Simulation summary

| crystal | space group | theory | E_form [eV atom⁻¹] |
|---|---|---|---|
| YGe2 | I41/amd | r2SCAN+SOC | -0.6 |